HfZrSSe₃ [P3m1, no. 156] by DFT (LDA) => computed widest gap near the Fermi level 0.229 eV, computed gap between filled and empty levels 0.229 eV
LiHfPtAl [F-43m, no. 216], neutral Pt vacancy defect (Vac_Pt), 32-atom cell by GW (G₀W₀@r²SCAN) => computed widest gap near the Fermi level 0.980 eV, computed gap between filled and empty levels 0.980 eV
Mg₂SiO₄ [Cmc2₁, no. 36] by r²SCAN-L => computed widest gap near the Fermi level 5.328 eV, computed gap between filled and empty levels 5.328 eV; vs expt.: Mg2SiO4 (forsterite, Pnma): band gap 8.4 eV (single crystal)
H₂VO₃ [C2/c, no. 15], substitutional Ta impurity at the vanadium site (Ta_V), 25% Ta by r²SCANh (remark: doubtful) => computed widest gap near the Fermi level 1.015 eV
InAl₃P₂As₂ [P3m1, no. 156], substitutional S impurity at the P site (S_P) (next to 1 Al and 3 In), 1 in 18 by DFT (LDA) => computed widest gap near the Fermi level 1.298 eV, computed gap between filled and empty levels 0.000 eV
Fr₃HCl₂ [P-3m1, no. 164], substitutional Rb impurity at the Fr site (Rb_Fr) (next to 3 Cl and 3 H), 1 in 12 by hybrid DFT (HSE06) => computed widest gap near the Fermi level 3.658 eV, computed gap between filled and empty levels 3.658 eV
Cd2Sn3ZnO6 [Cm], neutral Zn interstitial, 24-atom cell by r²SCANh => computed widest gap near the Fermi level 1.586 eV, computed gap between filled and empty levels 1.586 eV
SrBiO₃ [R3, no. 146], substitutional N impurity at the O site (N_O) (site 1 of 2), 4.17% N by SCAN0 (remark: doubtful) => computed widest gap near the Fermi level 2.409 eV